{"compound": "TaRhGe (tantalum rhodium germanide)", "space_group": "Pnma, #62", "system": "element: Ge", "method": "r²SCAN, harmonic, at constant volume", "constant-volume heat capacity at 298 K (r2SCAN, harmonic approximation) [J/(mol K)]": 69.9}
{"compound": "Hf3AlN", "space_group": "Cmcm", "method": "PBEsol, quasi-harmonic to first order, at constant pressure", "heat capacity at constant pressure at 300 K by PBEsol [J/(mol K)]": 112.0, "measured": "Hf3AlN (phase not stated): heat capacity = 124 J/(mol K) (ceramic, 298 K)"}
{"compound": "face-centered cubic Ir", "method": "PET-OMAD-S (machine-learned potential)", "directionally averaged linear coefficient of thermal expansion (CTE) at room temperature [×10⁻⁶ K⁻¹]": 6.887, "Grüneisen parameter at room temperature": 2.819, "isobaric heat capacity at room temperature [J/(mol K)]": 24.31, "entropy at 298.15 K [J/(mol K)]": 34.27, "measured": "linear thermal expansion coefficient = 6.41 10⁻⁶/K (293 K), Grüneisen parameter = 1.97, heat capacity = 26 J/(mol K) (273 to 373 K, mean over range), standard entropy = 36.4 J/(mol K) (fcc, 298 K)"}
{"compound": "rock-salt NaF", "space_group": "Fm-3m, #225", "method": "DFT-LDA", "directionally averaged linear coefficient of thermal expansion (CTE) at room temperature [×10⁻⁶ K⁻¹]": 26.56, "Grüneisen parameter at room temperature": 1.538, "isobaric heat capacity at room temperature [J/(mol K)]": 46.02, "entropy at 298.15 K [J/(mol K)]": 47.58, "measured": "linear thermal expansion coefficient = 36 10⁻⁶/K (293 K), Grüneisen parameter = 1.57 (expansion), heat capacity = 46.8 J/(mol K) (298 K), standard entropy = 12.3 cal/(mol K) (298 K)"}